## Hf3MnN(110) (#63)
r2SCAN meta-GGA results
vacuum work function: 3.31 eV

## YbCrO3 orthochromite(010), outermost layer O, subsurface Cr
r2SCAN meta-GGA results
vacuum work function: 5.16 eV

## OsBeSi(100) (#43)
r2SCAN meta-GGA results
vacuum work function: 4.79 eV

## cubic perovskite BaMoO3(110) (#221), outermost layer half a layer of O, subsurface BaMoO
r2SCAN meta-GGA results
vacuum work function: 3.71 eV

## TiRuSi(010) (#62), 3.9 Å film
HSE06 hybrid DFT results
vacuum work function: 4.41 eV

## NiCd(111) (#227)
r2SCAN meta-GGA results
vacuum work function: 3.98 eV

## USi3 (Pm-3m), (311) surface, 12.0 Å film
DFT (PBEsol) results
vacuum work function: 3.97 eV

## SrMgGa3 (I-4m2), (101) surface, ending in half a plane of Sr over Mg
r2SCAN meta-GGA results
vacuum work function: 2.88 eV

## ReAl12 (Im-3), (100) surface, ending in 4 Al over ReAl4
r2SCAN meta-GGA results
vacuum work function: 4.02 eV

## LiYAlB6(010) (#51)
r2SCAN meta-GGA results
vacuum work function: 3.41 eV

## PrEuPd4(110) (#216)
r2SCAN meta-GGA results
vacuum work function: 3.50 eV

## Ti3CO2(111) (#70), outermost layer TiO, subsurface O
r2SCAN meta-GGA results
vacuum work function: 4.07 eV